With DFT (r2SCAN), we obtain for ScPt2Ge (space group Cmcm, no. 63) an elastic constant (C44) of 64.7 GPa, an elastic constant (C55) of 76.7 GPa and an elastic constant (C66) of 83.9 GPa.

Calculations on Hf4AgZn (space group P4/mmm, no. 123) with DFT (r2SCAN) yield an elastic constant (C11) of 201 GPa, an elastic constant (C12) of 59.2 GPa, an elastic constant (C13) of 99.0 GPa, an elastic constant (C33) of 157 GPa, an elastic constant (C44) of 96.0 GPa and an elastic constant (C66) of 58.6 GPa.

With DFT (r2SCAN), we obtain for TaMo (space group Cmmm) an elastic constant (C44) of 104 GPa, an elastic constant (C55) of 95.8 GPa and an elastic constant (C66) of 38.6 GPa.

With r2SCAN+rVV10, we obtain for RbCrP2Se3S4 (space group C2, no. 5) an elastic constant (C44) of 4.0 GPa, an elastic constant (C55) of 9.3 GPa, an elastic constant (C66) of 22.8 GPa, an elastic constant (C15) of 3.6 GPa, an elastic constant (C25) of -2.4 GPa and an elastic constant (C35) of 0.7 GPa.

Calculations on SmPd2Si2 (space group I4/mmm, no. 139) with DFT (r2SCAN) yield an elastic constant (C11) of 216 GPa, an elastic constant (C12) of 71.7 GPa, an elastic constant (C13) of 115 GPa, an elastic constant (C33) of 225 GPa, an elastic constant (C44) of 74.6 GPa and an elastic constant (C66) of 49.2 GPa.

With DFT (r2SCAN), we obtain for LiGaSeS (space group Cc, no. 9) an elastic constant (C44) of 34.2 GPa, an elastic constant (C55) of 33.9 GPa, an elastic constant (C66) of 18.1 GPa, an elastic constant (C15) of -0.5 GPa, an elastic constant (C25) of -0.7 GPa and an elastic constant (C35) of -1.4 GPa.

With DFT (r2SCAN), we obtain for Ti11Se4 (space group C2/m, no. 12) an elastic constant (C11) of 204 GPa, an elastic constant (C12) of 85.4 GPa, an elastic constant (C13) of 68.9 GPa, an elastic constant (C22) of 198 GPa, an elastic constant (C23) of 90.9 GPa and an elastic constant (C33) of 213 GPa.

Calculations on C12H13F3N2O5 (space group P1) with r2SCAN+rVV10 yield an elastic constant (C44) of 9.5 GPa, an elastic constant (C55) of 8.4 GPa, an elastic constant (C66) of 17.5 GPa, an elastic constant (C14) of -2.2 GPa, an elastic constant (C15) of -2.5 GPa and an elastic constant (C16) of 11.2 GPa.

Calculations on Nb3FeB7 (space group Cmcm, no. 63) with DFT (r2SCAN) yield an elastic constant (C11) of 575 GPa, an elastic constant (C12) of 141 GPa, an elastic constant (C13) of 152 GPa, an elastic constant (C22) of 585 GPa, an elastic constant (C23) of 160 GPa and an elastic constant (C33) of 577 GPa.

Calculations on RhIrGe2 (space group Pmn2_1, no. 31) with DFT (r2SCAN) yield an elastic constant (C44) of 84.1 GPa, an elastic constant (C55) of 76.9 GPa and an elastic constant (C66) of 102 GPa.

With DFT (r2SCAN), we obtain for La2N2Te (space group C2/c, no. 15) an elastic constant (C44) of 46.5 GPa, an elastic constant (C55) of 49.1 GPa, an elastic constant (C66) of 56.5 GPa, an elastic constant (C15) of 5.0 GPa, an elastic constant (C25) of -2.1 GPa and an elastic constant (C35) of 16.4 GPa.

With DFT (r2SCAN), we obtain for NbAgZn2 (space group P4/mmm, no. 123) an elastic constant (C11) of 221 GPa, an elastic constant (C12) of 79.5 GPa, an elastic constant (C13) of 105 GPa, an elastic constant (C33) of 160 GPa, an elastic constant (C44) of 85.5 GPa and an elastic constant (C66) of 25.5 GPa.

With DFT (r2SCAN), we obtain for KYSiS4 (space group P2_1, no. 4) an elastic constant (C44) of 9.1 GPa, an elastic constant (C55) of 12.6 GPa, an elastic constant (C66) of 18.6 GPa, an elastic constant (C15) of -8.8 GPa, an elastic constant (C25) of 0.0 GPa and an elastic constant (C35) of -1.0 GPa.

Calculations on 1T-ZrTe2 (space group P-3m1) with r2SCAN+rVV10 yield an elastic constant (C11) of 76.4 GPa, an elastic constant (C12) of 15.5 GPa, an elastic constant (C13) of 10.4 GPa, an elastic constant (C33) of 37.0 GPa, an elastic constant (C44) of 14.8 GPa and an elastic constant (C14) of -4.6 GPa.

Calculations on TiCoIrGe (space group I-4m2) with DFT (r2SCAN) yield an elastic constant (C11) of 298 GPa, an elastic constant (C12) of 226 GPa, an elastic constant (C13) of 170 GPa, an elastic constant (C33) of 368 GPa, an elastic constant (C44) of 79.3 GPa and an elastic constant (C66) of 175 GPa.

With DFT (r2SCAN), we obtain for Y6SbS5 (space group C2/m, no. 12) an elastic constant (C44) of 71.2 GPa, an elastic constant (C55) of 72.5 GPa, an elastic constant (C66) of 50.7 GPa, an elastic constant (C15) of -29.9 GPa, an elastic constant (C25) of 29.6 GPa and an elastic constant (C35) of 0.3 GPa.

With DFT (r2SCAN), we obtain for ZrTi2O6 (space group Cm, no. 8) an elastic constant (C46) of -7.2 GPa.

With DFT (r2SCAN), we obtain for Heusler ScCu2In (space group Fm-3m, no. 225) an elastic constant (C11) of 146 GPa, an elastic constant (C12) of 90.0 GPa and an elastic constant (C44) of 79.1 GPa.

Calculations on C24H18BrCo2KO8 (space group P-1) with r2SCAN+rVV10 yield an elastic constant (C45) of -0.2 GPa, an elastic constant (C46) of -1.4 GPa and an elastic constant (C56) of 5.5 GPa.

With r2SCAN+U, we obtain for NiCoO3 (space group P-1, no. 2) an elastic constant (C11) of 368 GPa, an elastic constant (C12) of 140 GPa, an elastic constant (C13) of 139 GPa, an elastic constant (C22) of 359 GPa, an elastic constant (C23) of 140 GPa and an elastic constant (C33) of 307 GPa.

With DFT (r2SCAN), we obtain for Nb2Pt9Cu (space group P4/mmm) an elastic constant (C11) of 352 GPa, an elastic constant (C12) of 205 GPa, an elastic constant (C13) of 212 GPa, an elastic constant (C33) of 342 GPa, an elastic constant (C44) of 128 GPa and an elastic constant (C66) of 116 GPa.

With DFT (r2SCAN), we obtain for Sc4Ni2Zn (space group R-3m, no. 166) an elastic constant (C11) of 117 GPa, an elastic constant (C12) of 83.9 GPa, an elastic constant (C13) of 62.0 GPa, an elastic constant (C33) of 124 GPa, an elastic constant (C44) of 47.2 GPa and an elastic constant (C14) of 8.4 GPa.

Calculations on MgPdAl3 (space group Pnma) with DFT (r2SCAN) yield an elastic constant (C44) of 21.4 GPa, an elastic constant (C55) of 18.6 GPa and an elastic constant (C66) of 48.2 GPa.

Calculations on Sc3NiRu2 (space group Cmmm, no. 65) with DFT (r2SCAN) yield an elastic constant (C11) of 224 GPa, an elastic constant (C12) of 110 GPa, an elastic constant (C13) of 83.9 GPa, an elastic constant (C22) of 222 GPa, an elastic constant (C23) of 87.3 GPa and an elastic constant (C33) of 253 GPa.

Calculations on YZrPd6 (space group P4/mmm, no. 123) with DFT (r2SCAN) yield an elastic constant (C11) of 238 GPa, an elastic constant (C12) of 122 GPa, an elastic constant (C13) of 119 GPa, an elastic constant (C33) of 236 GPa, an elastic constant (C44) of 86.6 GPa and an elastic constant (C66) of 90.7 GPa.

Calculations on Mn7CrO16 (space group P2/m, no. 10) with r2SCAN+U yield an elastic constant (C44) of 93.1 GPa, an elastic constant (C55) of 93.7 GPa, an elastic constant (C66) of 47.9 GPa, an elastic constant (C15) of -2.0 GPa, an elastic constant (C25) of -1.2 GPa and an elastic constant (C35) of -1.1 GPa.

Calculations on Mg3IrAl3Ge2 (space group P-62m, no. 189) with DFT (r2SCAN) yield an elastic constant (C11) of 128 GPa, an elastic constant (C12) of 59.2 GPa, an elastic constant (C13) of 73.0 GPa, an elastic constant (C33) of 131 GPa and an elastic constant (C44) of 47.1 GPa.

With DFT (r2SCAN), we obtain for Mg4PdPt2Ag (space group R-3m, no. 166) an elastic constant (C11) of 178 GPa, an elastic constant (C12) of 82.7 GPa, an elastic constant (C13) of 63.0 GPa, an elastic constant (C33) of 198 GPa, an elastic constant (C44) of 27.9 GPa and an elastic constant (C14) of -27.5 GPa.

With DFT (r2SCAN), we obtain for Mo3B (space group Cmcm) an elastic constant (C44) of 100 GPa, an elastic constant (C55) of 174 GPa and an elastic constant (C66) of 119 GPa.

With DFT (r2SCAN), we obtain for Cu2MnGeTe2S2 (space group C2) an elastic constant (C46) of 0.5 GPa.

With DFT (r2SCAN), we obtain for Ni5GeP2 (space group Immm, no. 71) an elastic constant (C44) of 88.3 GPa, an elastic constant (C55) of 50.7 GPa and an elastic constant (C66) of 47.1 GPa.

Calculations on C2H6MnO6S (space group Fddd, no. 70) with r2SCAN+U+rVV10 yield an elastic constant (C11) of 116 GPa, an elastic constant (C12) of 19.2 GPa, an elastic constant (C13) of 44.6 GPa, an elastic constant (C22) of 37.4 GPa, an elastic constant (C23) of 25.8 GPa and an elastic constant (C33) of 64.4 GPa.